DFT results

According to PET-OMat-S (machine-learned potential), delta-Al3Pd2 has a cell volume V of 81.31 Å³ and a number of formula units Z of 1.

According to r2SCAN, F6Li2MgTl2 (R-3m, #166) has a unit cell volume (hexagonal axes) of 471.9 Å³ and a number of atoms in the cell of 33.

According to PBE, PbVNAs (P3m1) has a cell volume V (Z = 1) of 76.41 Å³ and a volume per atom of 19.10 Å³.

According to r2SCAN, BiHRh3 (Pm-3m, #221) has a unit-cell volume of 66.00 Å³, a number of atoms in the cell of 5 and a volume per atom of 13.20 Å³.

According to PBEsol, SnCdO2 (P21/m) has a unit-cell volume of 135.2 Å³, a number of formula units Z of 2 and a volume per atom of 16.90 Å³.

At the r2SCAN level, HgP2 (Cm, #8) shows a cell volume V (Z = 2) of 142.6 Å³ and a volume per atom of 23.76 Å³.

At the LDA level, C3NTi4 (R-3m, #166) shows a conventional cell volume (hexagonal axes, Z = 3) of 228.5 Å³.

At the PET-OMat-S (machine-learned potential) level, SeTe (P4/mmm, #123) shows a conventional cell volume of 55.55 Å³ and a number of formula units Z of 1.

According to r2SCAN, TiSiO4 (P-6m2) has a unit cell volume (12 atoms) of 245.9 Å³ and a volume per atom of 20.49 Å³.

At the PET-MAD-S 1.6 (machine-learned potential) level, ordered ScNbFeSi0.5Ge1.5 (Cm, #8) shows a unit cell volume of 316.3 Å³ and a number of atoms in the cell of 20.

According to vdW-DF2, NiPt3Si8 (Pm-3m) has a volume of the unit cell of 207.2 Å³ and a number of atoms in the cell of 12.

According to PET-MAD-S 1.6 (machine-learned potential), ordered Ge0.5Sn0.5O2 (C2, #5) has a unit cell volume (24 atoms) of 449.3 Å³ and a volume per atom of 18.72 Å³.